Simulation summary

* C6H12N6O10Zn (P-1): r²SCAN+rVV10 (remark: without LO-TO splitting) highest-frequency Γ mode without LO–TO splitting 3640 cm^-1